Calculated properties

formula; symmetry; system; functional; remark; result
BaLaMnN4; P2_1/m; -; DFT-r2SCAN; -; "electrons per atom (filled shells, Mn 3d) 5.0; band centre from the valence band top (filled shells, Mn 3d) -3.81 eV; electrons per atom (filled shells, N 2p) 4.0; band centre from the valence band top (filled shells, N 2p) -2.10 eV"
Mg2Sc2Zr; I4/mmm; -; DFT-r2SCAN; -; "resistivity from phonons at 300 K (in the basal plane) 28.03 μΩ cm; resistivity from phonons at 300 K (along c) 97.67 μΩ cm; electron-phonon coupling constant λ 0.441; electrons' mean free path at 300 K 6.306 nm"
Ag2GeSe2S; Cmc21; -; r2SCAN+rVV10 and r2SCAN; signs depend on the cell's orientation; "piezoelectric stress coefficient (e15) -0.20 C/m²; piezoelectric stress coefficient (e24) -0.10 C/m²; piezoelectric stress coefficient (e31) -0.17 C/m²; piezoelectric stress coefficient (e32) -0.24 C/m²; piezoelectric stress coefficient (e33) -0.09 C/m²"
BiCeCl2O2; P4mm; -; r2SCAN+U; -; "electron density of states mass 0.33 m_e; effective density of conduction states at 300 K 4.8e+18 per cm³; distance to the next conduction band of its spin 0.62 eV; distance to the conduction bottom of the other spin 0.00 eV; hole mass 41 m_e; hole density of states mass 20 m_e"
AgAs2Ga3Te2; P-4m2; -; r2SCAN+rVV10; -; "lattice thermal conductivity along a at 300 K by the Boltzmann equation in r2SCAN 3.17 W/(m K); lattice thermal conductivity along b at 300 K by the Boltzmann equation in r2SCAN 3.17 W/(m K); lattice thermal conductivity along c at 300 K by the Boltzmann equation in r2SCAN 0.96 W/(m K); free path beyond which half of the heat is carried at 300 K by the Boltzmann equation in r2SCAN 14.1 nm; mean lattice thermal conductivity with one isotope of each element at 300 K by the Boltzmann equation in r2SCAN 2.46 W/(m K); share of the heat-carrying phonons' scattering that is by four-phonon collisions at 300 K by the Boltzmann equation in r2SCAN 24.3 %"
Ir3PdSi4Sr2; P-4m2; -; DFT-r2SCAN; -; bulk modulus 138 GPa
Ag2CLa4; C2/m; -; DFT-r2SCAN; -; "elastic constant (C44) 23.9 GPa; elastic constant (C55) 17.7 GPa; elastic constant (C66) 13.4 GPa; elastic constant (C15) 4.5 GPa; elastic constant (C25) -0.8 GPa; elastic constant (C35) -1.1 GPa"
C13H21ClO4; P-1; -; r2SCAN+rVV10; -; "mean Bader charge (C) 0.28 e; mean Bader charge (H) 0.07 e; mean Bader charge (O) -1.19 e; mean Bader charge (Cl) -0.33 e"
Cu2RaS4Th; P2_1; (11-1)-oriented surface; DFT-r2SCAN; perhaps lowered by a distortion; surface energy 0.47 J/m2
L21 AlCo2Ta; -; neutral tantalum vacancy defect (Vac(Ta)), Ta-rich conditions; DFT-r2SCAN; ends as Co on Ta's site beside a vacancy of Co; "unrelaxed formation energy 4.60 eV; change of net moment 1 μB"
Cs2F6V; Cmcm; -; r2SCAN+U; -; "mean on site force constant (Cs) 37 N/m; mean on site force constant (V) 542 N/m; mean on site force constant (F) 114 N/m"
TiMnSb; P4/nmm; -; DFT-PBEsol; without LO-TO splitting; highest zone-center phonon frequency 309 cm-1